With r2SCAN+rVV10, we obtain for SrIn₂I₄ (space group C2/m) (remark: without LO-TO splitting) a top optical phonon of 135 cm-1.
Calculations on Al₃P₂As (space group Imm2) with PET-OMAD-S (machine-learned potential) (remark: without LO-TO splitting) yield a top optical phonon of 428 cm-1.
With MACE-MPA-0 (machine-learned potential), we obtain for MgZnSn2O6 (space group R3) (remark: without LO-TO splitting) a top optical phonon of 666 cm-1.
With r2SCAN+U, we obtain for Bi2FeInO6 (space group R3) (remark: without LO-TO splitting) a top optical phonon of 636 cm-1.
With vdW-DF, we obtain for NaAlO₂ (space group I4̄2d) (remark: without LO-TO splitting) a top optical phonon of 764 cm-1.
With r2SCAN, we obtain for YScAs₂ (space group R3̄m) (remark: without LO-TO splitting) a top optical phonon of 263 cm-1.
With r2SCAN, we obtain for SrCoN₃ (space group C2/m) (remark: without LO-TO splitting) a top optical phonon of 1935 cm-1.
Calculations on B₂Al₄N₃As₃ (space group Cm) with PET-OMAD-S (machine-learned potential) (remark: without LO-TO splitting) yield a top optical phonon of 1191 cm-1.
Calculations on Ga₃BP₄ (space group P4̄m2) (+2.25% biaxial (001) strain at constant perpendicular cell length) with HSE06 (remark: without LO-TO splitting) yield a top optical phonon of 637 cm-1.
Calculations on Cu₂CrSiSe₄ (space group Pmn2₁) with MACE-MPA-0 (machine-learned potential) (remark: without LO-TO splitting) yield a top optical phonon of 366 cm-1.
Calculations on Cu8GaGe2 (space group Immm) with PET-OMat-S (machine-learned potential) (remark: without LO-TO splitting) yield a top optical phonon of 243 cm-1.
With r2SCAN, we obtain for InGaIrO₆ (space group P3̄1c) (remark: without LO-TO splitting) a top optical phonon of 736 cm-1.